DFT results

Compound, Symmetry, Case, Theory, Remark, net magnetization [μB per atom], measured
InSb2SeS3Cl, P2/m, -, r2SCAN+rVV10, -, 0.00, -
Mg15Si, P-6m2, -, r2SCAN meta-GGA, -, 0.00, -
Co3 In3 Ni2 Pd4, "P3m1, #156", -, DFT (PBEsol), -, 0.41, -
Ni9 Sr2 Y1, "R-3m, #166", -, r2SCAN meta-GGA, -, 0.21, -
forsterite (magnesium orthosilicate), "Pnma, #62", -, r2SCAN+rVV10, -, 0.00, -
Mg1 Nb2 O4, "Pbcn, #60", -, DFT (PBEsol), -, 0.00, -
Ge3 Se6 Ti1, "R3, #146", -, r2SCAN+rVV10, -, 0.00, -
Sc4CoAg3, P4/mmm, +2.4% uniaxial strain along [001], DFT (PBEsol), -, 0.04, -
MgCo2As2, Fmmm, -, PBEsol+SOC, -, 0.19, -
Co5 Ti1, "P4/mmm, #123", -, r2SCAN meta-GGA, -, 1.11, -
Lu3NbO7, P1, -, r2SCAN meta-GGA, -, 0.00, -
TiRhGe, Ima2, -, r2SCAN meta-GGA, -, 0.18, -
Ag1 Co2, "I4/mmm, #139", -, AM05, -, 1.06, -
Cu1 Rh2 Y3, "P-3m1, #164", -, r2SCAN meta-GGA, -, 0.00, -
Fe2N (diiron nitride), "P-1, #2", -, r2SCAN meta-GGA, -, 1.05, "Fe2N (ζ, Pbcn): saturation moment per atom = 0.033 μB"
chalcopyrite BeSiP2, -, -, r2SCAN+rVV10, -, 0.00, -
Ge2 Si1 Sr2, "Pmmn, #59", -, r2SCAN meta-GGA, -, 0.00, -
Ce1 S6 Tl3 Y2, "C2/m, #12", -, r2SCAN+rVV10, -, 0.08, -
rhodochrosite (manganese carbonate), -, -, revTPSS, in its own antiferromagnetic order, 0.00, -
Cl9 Cs3 Mn2 Sr1, "P-3m1, #164", -, r2SCAN+U+rVV10, -, 0.00, -
Sr2IrO4, P4/mmm, -2% biaxial strain in the (100) plane, HLE16, -, 0.00, "unstrained Sr2IrO4 (I41/acd): saturation moment per atom = 0.0071 μB (polycrystal, 5 K, weak ferromagnet, value at 70 kOe, magnetometry)"
Ba1 Co1 Mg2, "Cmcm, #63", -, optB86b-vdW, -, 0.05, -
Cu2 Fe1 Na3 O6, "C2/m, #12", -, r2SCAN+U, -, 0.00, -
CuMoO4 (copper molybdate), "Cmcm, #63", "(110)-oriented surface, film 9.6 angstroms in thickness", rev-vdW-DF2, -, 0.15, -